Calculated properties

Hf2Mo2N (space group #123) was studied in r2SCAN meta-GGA (remark: the magnetic order is undecided), where its maximum atomic magnetic moment μ_max equals 0.16 μB, its saturation magnetisation μ_0M_s equals 0.02 T, its modulus of the electron spin polarization P(EF) equals 1 % and its energy of the lowest non-ferromagnetic order relative to the ferromagnetic state equals 0.0 meV per magnetic atom.